Simulation summary

Compound, Space group, Theory, net moment of the non-4f electrons [μB per formula unit], μ₀M (excl. 4f moments) [T], Percent spin polarization at the Fermi level excluding 4f moments
orthorhombic DyFe4Si2, "Pnnm, #58", r2SCAN, 9.14, 1.07, 26
rhombohedral Tb2Fe17C3, "R-3m, #166", r2SCAN, 41.88, 1.78, 36